Calculated properties

Formula; Space group; Functional; Result
RuPtCoNi5; P4/mmm; SevenNet-0 (machine-learned potential); "volume of the unit cell 95.36 Å³; number of formula units Z 1"
Sc4S3O3; No. 5; DFT-PBEsol; volume of the unit cell (Z = 2) 335.0 Å³